Computed values

At the DD-r²SCANH+SOC level, C6H4ClN3 [Fdd2] shows a computed Eg of 5.3 eV.

According to HISS, SnGe5N8 [F-43m] (+1.6% biaxial strain in the (001) plane, other dimensions held) has a computed Eg of 3.4 eV.

According to DFT (PBEsol), K2SrO2 [P-3m1] (remark: doubtful) has a computed Eg of 0.5 eV.

According to HSE06 hybrid DFT, Rb2PbNp2Se6 [C2/m, #12] has a computed Eg of 1.9 eV.

According to HSE06 hybrid DFT, KB3N2H12 [Cmcm, #63] has a computed Eg of 6.7 eV.

At the HSE06 hybrid DFT level, Na4Sn2Si3O12 [R-3c, #167] shows a computed Eg of 5.2 eV.

According to r2SCAN meta-GGA, Ir3PtCu2B3 [Amm2, #38] has a computed Eg of 0.0 eV.

At the HISS level, lutetium monotelluride [P-6m2, #187] shows a computed Eg of 0.0 eV.